DFT results

* Al4PN3 in P-43m: PBE cell volume (Z = 1) 103.8 Å³
* In3Ga2As2Bi3 in No. 160: HSE06 cell volume (hexagonal axes) 952.7 Å³, number of atoms in the cell 30, volume per atom 31.76 Å³
* Cs2P3 in Fmmm: HSEsol cell volume (40 atoms) 1391 Å³, volume per atom 34.77 Å³
* HfTi3Ni2Si4 in Amm2: HISS cell volume (20 atoms) 278.4 Å³
* Au2Cd3 in R-3m: r2SCAN cell volume (hexagonal axes, Z = 3) 290.4 Å³
* CuGaPCl in No. 24: PBEsol cell volume 321.7 Å³, number of atoms in the cell 16, volume per atom 20.11 Å³
* KLa3Te4 in No. 166: r2SCAN cell volume (hexagonal axes, 24 atoms) 878.4 Å³
* Zr6SiSb2 in Immm: r2SCAN cell volume 778.3 Å³, number of atoms in the cell 36